[DFT (LDA)] Zr4AlC3 [P63/mmc], dilute Fe solute: enthalpy of solution of Fe substituting for Al = 2.03 eV, enthalpy of solution of Fe substituting for Al at the solubility limit = 2.28 eV, volume change per Fe atom substituting for Al = -5.3 Å³